## La2MgGa4Al3 in P-4m2
r²SCAN results
volume of the unit cell: 210.6 Å³
number of formula units Z: 1

## Mn2Co2Ni5 in C2/m
MEAM (force field) results
unit cell volume (Z = 2): 202.1 Å³

## C28H26Pb2 in P-1
HSE06+D3 results
unit cell volume (Z = 1): 604.6 Å³
volume per atom: 10.80 Å³

## Ti3N4 in R-3m
vdW-DF-cx results
volume of the unit cell (hexagonal axes, 21 atoms): 207.0 Å³
volume per atom: 9.856 Å³

## AlFe3Co2Ni2 in I4mm
GGA-PBEsol results
unit-cell volume: 177.8 Å³
number of atoms in the cell: 16
volume per atom: 11.11 Å³

## Hf3MoN2 in Amm2
MACE-MPA-0 (machine-learned potential) results
unit cell volume: 176.1 Å³
number of atoms in the cell: 12
volume per atom: 14.67 Å³

## PtAuGa2 in Pmc21
r²SCAN results
volume of the unit cell (Z = 2): 133.8 Å³
volume per atom: 16.72 Å³

## MoTaW4 in Cmmm
MS-B86bl results
unit cell volume: 192.1 Å³
number of atoms in the cell: 12

## Nb2O3 in R-3
r2SCAN+D3(BJ)-ATM results
volume of the unit cell (hexagonal axes): 813.3 Å³
number of formula units Z: 12

## Zn4S3O in P-43m
GGA-PBEsol results
volume of the unit cell: 137.3 Å³
number of atoms in the cell: 8

## MoPd8 in I4/mmm
MEAM (force field) results
unit-cell volume: 265.5 Å³
number of atoms in the cell: 18
volume per atom: 14.75 Å³

## ZrSnS4 in P-3m1
r2SCAN+D3(BJ) results
unit cell volume (Z = 1): 137.0 Å³
volume per atom: 22.83 Å³

## Sc2HfN in Immm
HSE results
unit cell volume: 145.3 Å³
number of atoms in the cell: 8

## high-pressure cubic PdF2
r²SCAN results
unit-cell volume: 151.4 Å³
number of atoms in the cell: 12

## AsP in P-3m1
r2SCAN+D3(BJ) results
unit cell volume: 91.61 Å³
number of atoms in the cell: 4

## TaNb4Mo5 in P4/mmm
GAM results
cell volume V: 168.5 Å³
number of formula units Z: 1